Calculated properties

CoHf$_{4}$Ru (P4/mmm, no. 123) / PBEsol+DMFT / electronic specific heat coefficient C$_{el}$/T: 16.866 mJ/(mol K²)